We ran r2SCAN on ScSi on InP(110) and found that its interfacial energy σ is -0.08 J/m2. We ran r2SCAN on the interface between Zn and InAlP2(001) and found that its interfacial energy σ is 0.43 J/m2. When Ta2Ni on ZnSe(110) is calculated with r2SCAN, the interfacial energy σ is 1.02 J/m2. We ran r2SCAN on the interface between Ca and 4H-SiC(0001) and found that its interfacial energy σ is 1.16 J/m2.